| compound | space group | method | result |
|---|---|---|---|
| monoclinic silver lead protactinium selenide (Ag3Pb2PaSe6) | C2/m | r2SCAN+rVV10 | zz component of the Pb electric-field-gradient tensor in its principal axis system -4.06 ×10²¹ V/m²; ηQ(Pb) 0.97; zz component of the Pa electric-field-gradient tensor in its principal axis system 14.0 ×10²¹ V/m²; ηQ(Pa) 0.67 |
| tetragonal InBa3Se4Br | I4/mcm | r2SCAN+rVV10 | hole effective mass in the ab plane 1.6 mₑ; mh* along c 0.42 mₑ |